DFT results

Task: estimate the SevenNet-l3i5 (machine-learned potential) result for Mg₂YPO₂ (No. 139).
Answer: unit cell volume (12 atoms) 180.6 Å³

Q: What does DFT-LDA give for InBN2 (P-6m2)?
A: The unit cell volume is 54.35 Å³ and the number of formula units Z is 1.

Task: estimate the mBEEF result for MgYAuAg (No. 216).
Answer: unit cell volume (16 atoms) 329.5 Å³

Task: estimate the DFT (r2SCAN) result for FeCoPdPt (I-4m2).
Answer: unit cell volume 108.4 Å³ and number of atoms in the cell 8